Computed values

Sn6Ru4Sc in I-42m by r2SCAN meta-GGA => Ru NQCC (absolute value) 71.3 MHz, highest ν_NQR(Ru) 20.8 MHz